r2SCAN predicts that Ca2AuZn2P3 (P63/mmc) has a bulk modulus divided by modulus of rigidity of 1.82, a longitudinal elastic wave velocity (vl) of 5.02 km/s, a transverse elastic wave velocity vt of 2.83 km/s, an average sound velocity of 3.14 km/s, a Debye temperature of 345 K and a minimum lattice contribution to the thermal conductivity of 0.81 W/m·K.
r2SCAN gives HfTa2O7 (Pnna) a theoretical band gap Eg of 3.44 eV.
r2SCAN gives Ti3Ta2Nb2 (C2/m) a shortest Nb–Nb bond length of 2.77 Å, a shortest Ta–Nb bond length of 2.81 Å and a shortest Ti–Ti bond length of 2.85 Å.
PET-OMAD-S (machine-learned potential) predicts that Pt5AlGe (P4/mmm) has a min. optical phonon freq. at Γ (imag. as negative) of 65.80 cm-1.